Computed values

- AgHg2AlTe4 [I-42m]: perturbation theory (r²SCAN) electronic permittivity, as AMSET was given it 10.5
- Mg2SnSiP4 [I-4]: perturbation theory (r²SCAN) electronic permittivity, as AMSET was given it 8.0
- rhombohedral BiAlO3 [R3c]: perturbation theory (r²SCAN) electronic permittivity, as AMSET was given it 5.4
- orthorhombic GaLiSe2: perturbation theory (r²SCAN) electronic permittivity, as AMSET was given it 5.3
- Cu2BaSiTe4 [P3_121], temperature: 600, bands: hse06, carriers: electrons, doping: 19: perturbation theory (r²SCAN) electronic permittivity, as AMSET was given it 9.2
- AgBaP [P6_3/mmc], temperature: 600, bands: hse06, carriers: holes, doping: 19: perturbation theory (r²SCAN) electronic permittivity, as AMSET was given it 10.8
- BaKSb [F-43m], temperature: 900, bands: hse06, carriers: holes, doping: 19: perturbation theory (r²SCAN) electronic permittivity, as AMSET was given it 5.5
- SiC4 [Pn-3m], temperature: 900, bands: hse06, carriers: holes, doping: 19: perturbation theory (r²SCAN) electronic permittivity, as AMSET was given it 3.3